Computed values

r2SCAN predicts that Ti3V2N4 (space group C2/m) has an enthalpy of formation of -1.6 eV/atom.
HSE06 gives AgPd$_2$(PO$_4$)$_2$ (space group Fddd, No. 70) a highest Ag on-site moment magnitude within atom-centered spheres of 0.53 μB.
PET-MAD-S 1.6 (machine-learned potential) predicts that TaRuPtPd (space group Pmmm, No. 47) has a cell volume per atom of 15 Å3/atom.
r2SCAN gives TlP4N7 (space group Pmn21) an energy above the convex hull of 7 meV per atom, an E$_{coh}$ per atom of 4.55 eV/atom, a crystallographic density D$_x$ of 4.96 g/cm³ and a formation energy with SOC of -0.443 eV/atom.
HSE06 predicts that the Ga 2p3/2 core level of zinc-blende GaP (space group F-43m) has a core-level binding energy referenced to the VBM of 1113.49 eV.
HSE06 gives HfTi$_4$Se$_8$ (space group R$\bar{3}$m, No. 166) a highest Ti on-site moment magnitude within atom-centered spheres of 0.73 μB.
r2SCAN+rVV10 predicts that the BaGa$_2$As$_2$(121) surface (space group P2$_1$/c, No. 14) (Ga termination above Ga and BaGaAs) has a surface energy per unit area of 0.6 J/m2.
r2SCAN+rVV10 predicts that Sr$_3$Ca$_2$Sb$_3$ (space group P6$_3$/mcm, No. 193) has a bulk modulus of 37 GPa.
r2SCAN gives Na2C3O2 (space group C2/c) a stiffness coefficient c$_{44}$ of 11.2 GPa, a stiffness coefficient c$_{55}$ of 14.9 GPa, a stiffness coefficient c$_{66}$ of 15.0 GPa, a stiffness coefficient c$_{15}$ of 8.0 GPa, a stiffness coefficient c$_{25}$ of 3.5 GPa and a stiffness coefficient c$_{35}$ of 1.4 GPa.
SCAN gives Cd$_2$PbS$_3$ (space group P$\bar{3}$m1, No. 164) an average electron effective mass of 0.23 m_0.
PET-OMAD-S (machine-learned potential) gives BePb$_3$Te$_3$S (space group R3m, No. 160) a bulk modulus of 31 GPa.
r2SCAN+U predicts that the (010) facet of monoclinic Sr2MnWO6 (space group No. 14) (outermost layer O, subsurface O) has a surface energy per unit area of 1.1 J/m2.
r2SCAN gives ScAg on Si(110) an interfacial energy γ of 0.12 J/m2.
r2SCAN gives Y$_3$Pd$_4$In$_4$ (space group Immm, No. 71) a cell volume per atom of 22 Å3/atom.
r2SCAN gives SrAuAl$_3$ (space group I4mm, No. 107) an unscreened free-carrier plasma energy ħω_p of 5.46 eV, a minimum Drude plasma frequency over polarization directions of 5.34 eV, a first (lowest) plasmon energy of 12.64 eV, a localised surface plasmon Q factor (−ε$_1$/ε$_2$) for 633 nm light of 0.29, an opaque-surface solar absorptance α$_{sol}$ of 38 % and a visible light transmission (VLT) through a 10 nm film of 26 %.
r2SCAN predicts that Y$_2$MgZn$_2$ (space group Cmmm, No. 65) has an average net Bader charge per Y atom of 1.41 e, an average net Bader charge per Mg atom of 0.09 e and an average net Bader charge per Zn atom of -1.46 e.
r2SCAN predicts that La$_4$O$_4$BrCl$_3$ (space group P4mm, No. 99) has an energy above the convex hull of 3 meV per atom, an E$_{coh}$ per atom of 6.15 eV/atom and a crystallographic density D$_x$ of 5.52 g/cm³.
r2SCAN+rVV10 predicts that the β-KBiSe$_2$(10$\bar{1}$1) surface (a half layer of K termination above Se, from the bulk band edges) has a surface electron affinity χ of 3.0 eV.
HSE06 gives a chromium-for-indium substitution (Cr$_{In}$) in ordered In$_{0.5}$Al$_{0.5}$P (space group P$\bar{4}$m2, No. 115) a 0–0 transition energy for electron capture starting from charge state 0 of 1.23 eV, a Franck-Condon shift d$_{FC}$ for capture of an electron by a center of charge 0 of 0.21 eV, an average phonon energy ⟨ħω⟩ for electron trapping at a defect of charge 0 of 38 meV, a lower bound on the electron–phonon coupling strength (Huang–Rhys S) for electron capture at defect charge 0 of 5.5, a configuration-coordinate crossing-point barrier for electron capture by the 0 charge state of 1.24 eV and a luminescence peak if a centre of charge 0 captures an electron radiatively of 1.02 eV.
r2SCAN predicts that antiperovskite Fe3AgN has a reflectance at 450 nm of 46 %, a reflectance at 550 nm of 48 %, a reflectance at 633 nm of 52 % and a reflectance at 650 nm of 51 %.
r2SCAN+rVV10 with HSE06 band edges predicts that a carbon-for-phosphorus substitution (C$_{P}$) in MgSnAsP (space group I2$_1$2$_1$2$_1$, No. 24) (growth conditions giving the lowest defect formation energy) has an E$_f$(q = +1, E$_F$ = E$_{VBM}$) of 3.70 eV, an E$_f$(q = 0, E$_F$ = E$_{VBM}$) of 3.38 eV and an E$_f$(q = -1, E$_F$ = E$_{VBM}$) of 3.58 eV.
r2SCAN+rVV10 predicts that Y4SnTe2Se (space group P2/m) has a theoretical band gap in the presence of spin-orbit coupling of 0.00 eV.
r2SCAN with spin–orbit coupling gives YCuHfS$_4$ (space group Imma, No. 74) (remark: The undoped crystal's own electrons and holes change the coefficient by 10 μV/K or more up to 10¹⁹ per cm³ at 600 K and up to 10²⁰ at 900 K, and the second set's often at heavier doping and lower temperature too. Those values, of which some even have their sign reversed, hang on the gap, and on giving electrons and holes the same relaxation time. r2SCAN usually makes a gap too narrow. HSE06 gives these bands a gap of 0.99 eV) an intrinsic σ/τ along c at 300 K of 0.0053 ×10¹⁸ per Ω m s, an intrinsic σ/τ along c at 600 K of 0.20 ×10¹⁸ per Ω m s and an intrinsic σ/τ along c at 900 K of 0.85 ×10¹⁸ per Ω m s.
PBEsol predicts that LiCuAl2Se4 (space group I-4) has a lowest q = 0 optical phonon frequency ν$_{opt}$ (minus sign if imaginary) of 64.38 1/cm.
PBEsol gives BaRhO$_6$Cl (space group P312, No. 149) (remark: doubtful) a low-frequency dielectric constant of 22.
r2SCAN+rVV10 gives Cmc2$_1$ BaZnF$_4$(010) grown on Fm$\bar{3}$m YN(100) a work of separation (WoS) of 0.603 J/m2, a smallest cross-interface atomic separation of 2.35 Å and a dipole-induced potential shift at the interface of -0.448 eV.
r2SCAN predicts that ZrScCu$_2$Si$_2$ (space group Pmn2$_1$, No. 31) ((2,2) superlattice) has an enthalpy of formation of -0.7 eV/atom.
HSE06 gives NiPd$_3$Se$_8$ (space group C2/m, No. 12) a theoretical band gap energy E$_g$ of the free-standing monolayer of 0.90 eV.
r2SCAN predicts that FeCoGa$_2$ (space group I4/mmm, No. 139) has a magnetization M of 0.0 μB/atom.
r2SCAN gives Y$_3$IrAg$_2$ (space group Cmmm, No. 65) a stiffness coefficient c$_{11}$ of 133 GPa, a stiffness coefficient c$_{12}$ of 64.0 GPa, a stiffness coefficient c$_{13}$ of 67.7 GPa, a stiffness coefficient c$_{22}$ of 138 GPa, a stiffness coefficient c$_{23}$ of 69.9 GPa and a stiffness coefficient c$_{33}$ of 114 GPa.
r2SCAN gives Pt4Cu3Zn (space group I4/mmm) an imaginary part of the interband dielectric function at 3 eV of 14 and an imaginary part of the interband dielectric function at 5 eV of 5.5.
r2SCAN gives Ni$_4$Pd$_2$Pt (space group Cmmm, No. 65) a reflectance at 450 nm of 62 %, a reflectance at 550 nm of 68 %, a reflectance at 633 nm of 72 % and a reflectance at 650 nm of 73 %.